{"formula": "Ba9Ge4O", "sg": "I4/m", "case": "temp. 300 K", "xc": "DFT-r2SCAN", "cubic-to-harmonic force ratio in percent at classical thermal displacements": 20, "100 × τ_4ph⁻¹/τ_total⁻¹ for heat-carrying modes": 15, "percentage of lattice thermal conductivity from wave-like tunnelling": 31}
{"formula": "Ca2MnZrO6", "sg": "P21/c", "case": "at 600 K", "xc": "r2SCAN+U", "cubic-to-harmonic force ratio in percent at classical thermal displacements": 19, "100 × τ_4ph⁻¹/τ_total⁻¹ for heat-carrying modes": 15, "percentage of lattice thermal conductivity from wave-like tunnelling": 26}